Computed values

| crystal | symmetry | system | theory | valence band maximum below the vacuum level [eV] |
|---|---|---|---|---|
| (110) olivine-type Na2ZnCl4 surface | - | 2 Cl termination above ZnCl, from the bulk band edges | DFT-HSE06 | 8.97 |
| (100) F6 Ni3 O6 Sb4 surface | I-43m, #217 | a half layer of O2F2 termination above 2 Sb, from the bulk band edges | DFT-HSE06 | 7.68 |